Simulation summary

r²SCAN run on tetragonal RbTaN2 (space group I-42d, tetragonal) finished: magnetic moment = 0.00 μB/formula unit
r²SCAN run on trigonal Y3C2 (space group P-3m1, trigonal) finished: net moment per formula unit = 0.00 μB
r²SCAN+U+rVV10 run on tetragonal MnI2 (space group P4_2/nmc, tetragonal) finished: net moment per formula unit = 0.00 μB
r²SCAN run on rhombohedral TiVO3 (space group R-3, rhombohedral) (remark: not the ground state) finished: magnetic moment = 3.00 μB per formula unit
PBEsol run on cubic CrPdNi4 (space group F-43m, cubic) (remark: not the ground state) finished: magnetic moment = 1.54 μB per formula unit
r²SCAN run on orthorhombic CoMnGaCrN4 (space group Amm2, orthorhombic) finished: net moment per formula unit = 0.00 μB
r²SCAN run on FePtAu (space group P4mm) finished: magnetic moment = 0.00 μB/formula unit
HSE06 run on orthorhombic La4O4Se3 (space group Amm2, orthorhombic) finished: magnetic moment = 0.00 μB per formula unit
HSE06 run on monoclinic Ti2CrMnO8 (space group Cm, monoclinic) (remark: another spin order may be lower) finished: total magnetic moment = 5.00 μB/formula unit
r²SCAN+rVV10 run on rhombohedral BaCaNI (space group R-3m, rhombohedral) finished: magnetic moment = 0.00 μB/formula unit
r²SCAN run on monoclinic CaIn2TiO6 (space group P2_1, monoclinic) finished: total magnetic moment per formula unit = 0.00 μB
WC run on hexagonal CuCo2 (space group P-6m2, hexagonal) (remark: another spin order may be lower) finished: total spin moment per formula unit = 3.26 μB